Calculations on a Ti5Si3/InP(100) Schottky junction with r²SCAN yield an areal energy density of the interface of 0.09 J/m2. Calculations on BaMnO2Se [Cmcm] with r²SCAN yield a C11 of 147 GPa, a C12 of 25.3 GPa, a C13 of 29.7 GPa, a C22 of 47.3 GPa, a C23 of 41.7 GPa and a C33 of 176 GPa. With r²SCAN, we obtain for K3ReH6 [Fm-3m] a mass density of 3.30 g cm⁻³. With r²SCAN, we obtain for MgTiRhPt [F-43m] a Ti 3d contribution to N(EF) in states per eV per Ti atom of 0.95, a Rh 4d contribution to N(EF) in states per eV per Rh atom of 0.98 and a Pt 5d contribution to N(EF) in states per eV per Pt atom of 0.43.